With r²SCAN, we obtain for MnCoPtNi in Pmmm a net magnetic moment μ of 1.72 μB per atom. Calculations on Bi2In2Te5 in P-3m1 with r2SCAN+rVV10 yield a net magnetic moment μ of 0.00 μB per atom. With PBEsol, we obtain for BaMn2Bi2 in P-3m1 (remark: not the ground state) a net magnetic moment μ of 1.79 μB per atom. Calculations on Be5Fe in F-43m with optB88-vdW+SOC yield a net magnetic moment μ of 0.22 μB per atom.